First-principles data

Pb₃Gd₂Ca₃ (P6₃/mcm) by r2SCAN+rVV10 -> total spin moment 0.00 μB/formula unit
Co8Pt (I4/mmm) by GGA-PBEsol -> total spin moment 13.56 μB/formula unit